First-principles data

Formula & Symmetry & System & Functional & Remark & Surface ionisation energy by HSE06 [eV] & Surface electron affinity by HSE06 at the most stable face [eV] \\
\hline
SrNdAlO4 & I4mm & (110) face & HSE06, as a correction to r2SCAN+rVV10 & 4f levels left out & 6.89 & 2.18 \\